Simulation summary

| compound | space group | method | result | lab value |
|---|---|---|---|---|
| monoclinic TaNbAu10 | C2/m, monoclinic | PBEsol+DMFT | electronic heat capacity coefficient γ 32.96 mJ/(mol K²) | - |
| tetragonal Sc3NbRh4 | P4/mmm, tetragonal | r2SCAN meta-GGA | energy above hull 60 meV/atom; cohesive energy 5.89 eV/atom; states at Fermi level 0.62 per eV per atom; unenhanced Sommerfeld coefficient 11.68 mJ/(mol K²); density 8.12 g/cm³ | - |
| Ruddlesden–Popper Ba3Sn2O7 | - | r2SCAN meta-GGA | vibrational entropy (50 K) 24 J/(mol K); vibrational entropy (100 K) 89 J/(mol K); vibrational entropy (200 K) 211 J/(mol K); vibrational entropy (298 K) 305 J/(mol K); vibrational entropy (600 K) 494 J/(mol K); vibrational entropy (1000 K) 642 J/(mol K) | - |
| cubic AlSb | Pm-3n, cubic | a learned potential, harmonic, on a structure that the potential relaxed and DFT didn't | ratio of the lowest phonon gap's upper edge to its lower (1 if there is no gap) by a learned potential 1.5; zero-point energy by a learned potential 36.0 meV per atom; vibrational entropy at 298 K by a learned potential 67.4 J/(mol K) | AlSb (sphalerite, F-43m): standard entropy 64.2 J/(mol K) (298 K, low-temperature calorimetry) |
| Cu3SiSe2S2 | C2 | r2SCAN meta-GGA | energy above hull 4 meV/atom; cohesive energy 3.86 eV/atom; states at Fermi level 0.75 per eV per atom; unenhanced Sommerfeld coefficient 14.16 mJ/(mol K²); density 4.84 g/cm³ | - |
| cubic Ba4AgBi3O12 | Im-3m, cubic | r2SCAN meta-GGA | energy above hull 0.0 meV/atom; cohesive energy 4.45 eV/atom; states at Fermi level 0.08 per eV per atom; unenhanced Sommerfeld coefficient 3.6 mJ/(mol K²); density 7.74 g/cm³; formation energy with spin-orbit coupling -1.785 eV/atom | - |
| trigonal Mg7Ag2 | P-3m1, trigonal | r2SCAN, harmonic | ratio of the lowest phonon gap's upper edge to its lower (1 if there is no gap) by r2SCAN 1; zero-point energy by r2SCAN 31.2 meV per atom; vibrational entropy at 298 K by r2SCAN 315.0 J/(mol K) | - |
| triclinic HfTi3Ta | P-1, triclinic | r2SCAN meta-GGA | energy above hull 88 meV/atom; cohesive energy 5.60 eV/atom; states at Fermi level 1.01 per eV per atom; unenhanced Sommerfeld coefficient 11.85 mJ/(mol K²); density 8.99 g/cm³; formation energy with spin-orbit coupling 0.071 eV/atom | - |